Calculated properties

Formula & Symmetry & Theory & Magnetic moment [μB per formula unit] \\
\hline
Hf$_4$AlS$_8$ & F-43m & r²SCAN+rVV10 & 0.00 \\